DFT results

Task: estimate the r²SCAN+U result for CrWO₅ [P4/n, tetragonal].
Answer: min ω_opt(Γ) 56 cm-1

Task: estimate the r²SCAN+U result for SrFeSbO₅ [Pbam, orthorhombic].
Answer: min ω_opt(Γ) 88 cm-1

Q: What does r²SCAN+rVV10 give for mercury indium selenide (HgIn₂Se₄) [I4̄, tetragonal]?
A: The min ω_opt(Γ) is 43 cm-1 and the maximum vibrational wavenumber is 231 cm-1.